| Crystal | System | Functional | Binding energy of the two layers [J/m²] |
|---|---|---|---|
| BiSbSe2Te | atomically thin sheet, bilayer, one layer rotated by 180°, Se directly above Se | PBE+D3(BJ) | 0.215 |
| MoSeTe | atomically thin sheet, bilayer, parallel stacking, Se above a hollow site | PET-MAD-S 1.6+D3(BJ) (machine-learned potential) | 0.429 |
| SbBiSeTe2 | atomically thin sheet, 180°-twisted bilayer, Te-on-Se stacking | r²SCAN+rVV10 | 0.292 |
| SbGaSe2S | atomically thin sheet, bilayer, parallel stacking, Se over S | LDA | 0.107 |
| ZrS2 (zirconium(IV) sulfide) | atomically thin sheet, bilayer, one layer rotated by 180°, S directly above S | MACE-MPA-0+D3(BJ) (machine-learned potential) | 0.297 |
| InGaSSe | atomically thin sheet, 180°-twisted bilayer, S-on-Ga stacking | PBE+D3(BJ) | 0.287 |
| In2SeS | sheet, two layers, parallel, Se over a hollow | PBE+D3(BJ) | 0.292 |
| C (carbon) | atomically thin sheet, two monolayers in the same orientation, carbon above carbon | rev-vdW-DF2 | 0.264 |
| MoSTe | atomically thin sheet, 180°-twisted bilayer, Te-on-Mo stacking | PBE+D3(BJ) | 0.583 |
| GaS (gallium(II) sulfide) | atomically thin sheet, bilayer, one layer rotated by 180°, S directly above S | PET-MAD-S 1.6+D3(BJ) (machine-learned potential) | 0.174 |
| PtS2 (platinum(IV) sulfide) | atomically thin sheet, double layer, interlayer rotation 180°, S over a subsurface S site | PET-OMat-S+D3(BJ) (machine-learned potential) | 0.469 |
| MoSe2 (molybdenum diselenide) | atomically thin sheet, 180°-twisted bilayer, Se-on-Mo stacking | PET-OMat-S+D3(BJ) (machine-learned potential) | 0.531 |